DFT results

- La2MgAlSe5 (space group Cmc21): r2SCAN+rVV10 energy above the convex hull 86 meV atom⁻¹, cohesive energy (E_coh) 4.83 eV per atom, DOS at EF 0.20 per eV per atom, unenhanced Sommerfeld coefficient γ 4.23 mJ/(mol K²), crystal density 5.44 g/cm^3